| crystal | space group | system | theory | result |
|---|---|---|---|---|
| C14H6BiClN2O4 | P-1 | - | r2SCAN+rVV10 | mean Bader charge (Bi) 1.97 e; mean Bader charge (C) 0.40 e; mean Bader charge (O) -1.25 e; mean Bader charge (N) -1.36 e; mean Bader charge (H) 0.12 e; mean Bader charge (Cl) -0.61 e |
| Au1 O4 Sc1 Zn2 | P-3m1 | temperature: 300 | Boltzmann equation in PET-MAD, on a structure that the potential relaxed and DFT didn't | mean lattice thermal conductivity at 300 K by the Boltzmann equation in a learned potential 14.94 W/(m K); lattice thermal conductivity in its best direction at 300 K by the Boltzmann equation in a learned potential 18.33 W/(m K); lattice thermal conductivity in its worst direction at 300 K by the Boltzmann equation in a learned potential 8.17 W/(m K); ratio of the best direction's lattice thermal conductivity to the worst's at 300 K by the Boltzmann equation in a learned potential 2.24; mean lattice thermal conductivity with one isotope of each element at 300 K by the Boltzmann equation in a learned potential 15.45 W/(m K); mean width of the phonons, as a share of their frequency, at 300 K by the Boltzmann equation in a learned potential 1.26 % |
| Gd1 H1 O1 Se1 | P21/m | - | DFT-r2SCAN | net magnetic moment 0.00 μB per atom |
| Er1 Rb2 Tb1 Te4 | P2/m | - | r2SCAN+rVV10 | electron density of states mass 1.1 m_e; effective density of conduction states at 300 K 3e+19 per cm³; distance to the next conduction band 0.01 eV; hole mass 0.51 m_e; hole density of states mass 1.0 m_e; effective density of valence states at 300 K 2.7e+19 per cm³ |
| GdBi2O4F | P4/mmm | - | DFT-r2SCAN | formation energy -2.30 eV per atom |
| Al4 Ru2 Sc3 Ti3 | I4/mmm | - | r2SCAN+D3(BJ)-ATM | volume 16.5 Å³ per atom |
| Cd1 Cs1 H5 Rb2 | I4/mcm | Rb_{Cs} center, in equilibrium with the competing phases the host would decompose into | r2SCAN with HSE06 band edges | formation energy with Fermi level at valence band top (charge +2) -1.80 eV; formation energy with Fermi level at valence band top (charge +1) -0.46 eV; formation energy with Fermi level at valence band top (charge 0) 0.05 eV |
| C5H9N9O2S | P-1 | - | r2SCAN+rVV10 | bulk over shear modulus 2.38; longitudinal sound speed 4.00 km/s; transverse sound speed 2.08 km/s; mean sound speed 2.32 km/s; Debye temperature 326 K; minimum lattice thermal conductivity 1.0 W/(m K) |